DFT results

## tetragonal ordered CdGe0.5Si0.5As2 (No. 82), partner: Zn(0001), face: (1 1 0)
r²SCAN results
W_adh with Zn(0001) (DFT, r²SCAN): 0.47 J/m2
Wad/W_coh with Zn(0001) (r2SCAN): 0.599